Calculated properties

RPBE predicts that the (001) surface of Al1 Fe4 Si3 Th4 (No. 99) (remark: on the first side of (001), next to Al and Th) has an activation barrier Ea for N2(ads) dissociation calculated with the RPBE functional of 0.87 eV.
RPBE gives the (001) surface of ordered LaGe0.5Si0.5 (No. 11) (remark: on (001), next to La and Si) an activation barrier Ea for N2(ads) dissociation calculated with the RPBE functional of 0.37 eV, a transition-state energy ETS for dissociative adsorption of N2 with the RPBE functional of -0.02 eV and an E_ads(dissociated N2, adjacent fragments, RPBE) of -2.02 eV.